DFT results

Heusler Ru2TiSn in Fm-3m by r2SCAN + SOC (remark: The undoped crystal's own electrons and holes change the coefficient by 10 μV/K or more up to 10¹⁹ per cm³ at 300 K, up to 10¹⁹ at 600 K and up to 10²⁰ at 900 K, and the second set's often at heavier doping and lower temperature too. Those values hang on the gap, and on giving electrons and holes the same relaxation time. HSE06 gives these bands a gap of 0.66 eV) -> intrinsic σ/τ at 300 K 0.50 ×10¹⁸ per Ω m s, intrinsic σ/τ at 600 K 4.6 ×10¹⁸ per Ω m s, intrinsic σ/τ at 900 K 12 ×10¹⁸ per Ω m s
HoAgTe2 in P-421m by r2SCAN + SOC (remark: The undoped crystal's own electrons and holes change the coefficient by 10 μV/K or more up to 10¹⁸ per cm³ at 900 K, and the second set's often at heavier doping and lower temperature too. Those values hang on the gap, and on giving electrons and holes the same relaxation time. r2SCAN usually makes a gap too narrow. In the DFT code and without spin-orbit coupling, HSE06 gives these bands a gap of 1.42 eV) -> undoped electrical conductivity over relaxation time along the a axis at 600 K 0.00022 ×10¹⁸ per Ω m s, undoped electrical conductivity over relaxation time along the a axis at 900 K 0.012 ×10¹⁸ per Ω m s, intrinsic σ/τ along c at 600 K 0.00033 ×10¹⁸ per Ω m s, intrinsic σ/τ along c at 900 K 0.019 ×10¹⁸ per Ω m s
Y3Cu3Sb4 in I-43d, No. 220 by r2SCAN + SOC (remark: The undoped crystal's own electrons and holes change the coefficient by 10 μV/K or more up to 10¹⁹ per cm³ at 600 K and up to 10²⁰ at 900 K, and the second set's often at heavier doping and lower temperature too. Those values, of which some even have their sign reversed, hang on the gap, and on giving electrons and holes the same relaxation time. r2SCAN usually makes a gap too narrow. HSE06 gives these bands a gap of 0.51 eV) -> intrinsic σ/τ at 300 K 0.0038 ×10¹⁸ per Ω m s, intrinsic σ/τ at 600 K 0.27 ×10¹⁸ per Ω m s, intrinsic σ/τ at 900 K 1.3 ×10¹⁸ per Ω m s
Sr8CaP6 in R-3, No. 148 by HSE06 + SOC -> undoped electrical conductivity over relaxation time along the a axis at 600 K 2.3e-05 ×10¹⁸ per Ω m s, undoped electrical conductivity over relaxation time along the a axis at 900 K 0.0023 ×10¹⁸ per Ω m s, intrinsic σ/τ along c at 600 K 5.8e-05 ×10¹⁸ per Ω m s, intrinsic σ/τ along c at 900 K 0.0052 ×10¹⁸ per Ω m s
Ge4Te3S in P2/c by r2SCAN + SOC (remark: The undoped crystal's own electrons and holes change the coefficient by 10 μV/K or more up to 10¹⁸ per cm³ at 600 K and up to 10¹⁹ at 900 K, and the second set's often at heavier doping and lower temperature too. Those values hang on the gap, and on giving electrons and holes the same relaxation time. r2SCAN usually makes a gap too narrow. HSE06 gives these bands a gap of 0.65 eV) -> intrinsic σ/τ at 300 K 0.0015 ×10¹⁸ per Ω m s, intrinsic σ/τ at 600 K 0.23 ×10¹⁸ per Ω m s, intrinsic σ/τ at 900 K 1.9 ×10¹⁸ per Ω m s
HoAs in Fm-3m by r2SCAN + SOC (remark: The undoped crystal's own electrons and holes change the coefficient by 10 μV/K or more up to 10²⁰ per cm³ at 300 K, up to 10²¹ at 600 K and up to 10²¹ at 900 K, and the second set's often at heavier doping and lower temperature too. Those values, of which some even have their sign reversed, hang on the overlap, and on giving electrons and holes the same relaxation time. r2SCAN can close a real gap. In the DFT code and without spin-orbit coupling, HSE06 gives these bands no gap) -> intrinsic σ/τ at 300 K 80 ×10¹⁸ per Ω m s, intrinsic σ/τ at 600 K 82 ×10¹⁸ per Ω m s, intrinsic σ/τ at 900 K 85 ×10¹⁸ per Ω m s
NiHg4 in Im-3m, No. 229 by r2SCAN + SOC (remark: The undoped crystal's own electrons and holes change the coefficient by 10 μV/K or more up to 10²¹ per cm³ at 300 K, up to 10²¹ at 600 K and up to 10²¹ at 900 K, and the second set's often at heavier doping and lower temperature too. Those values hang on the overlap, and on giving electrons and holes the same relaxation time) -> intrinsic σ/τ at 300 K 260 ×10¹⁸ per Ω m s, intrinsic σ/τ at 600 K 250 ×10¹⁸ per Ω m s, intrinsic σ/τ at 900 K 250 ×10¹⁸ per Ω m s
Y3BiO3 in C2/m by r2SCAN + SOC (remark: The undoped crystal's own electrons and holes change the coefficient by 10 μV/K or more up to 10¹⁹ per cm³ at 600 K and up to 10¹⁹ at 900 K, and the second set's often at heavier doping and lower temperature too. Those values hang on the gap, and on giving electrons and holes the same relaxation time. r2SCAN usually makes a gap too narrow. HSE06 gives these bands a gap of 0.70 eV) -> intrinsic σ/τ at 300 K 0.0014 ×10¹⁸ per Ω m s, intrinsic σ/τ at 600 K 0.30 ×10¹⁸ per Ω m s, intrinsic σ/τ at 900 K 2.1 ×10¹⁸ per Ω m s